{"compound": "orthorhombic Zn3Cu5", "space_group": "Cmmm", "method": "DFT (r2SCAN)", "bulk modulus B0 [GPa]": 140}
{"compound": "orthorhombic ScCN2F", "space_group": "Cmcm", "method": "DFT (PBEsol)", "bulk modulus B0 [GPa]": 74}
{"compound": "orthorhombic Mn4V3Ti", "space_group": "Pmmm", "method": "DFT (r2SCAN)", "bulk modulus B0 [GPa]": 66}
{"compound": "tetragonal Th2BiN2", "space_group": "I4/mmm", "method": "DFT (r2SCAN)", "bulk modulus B0 [GPa]": 74}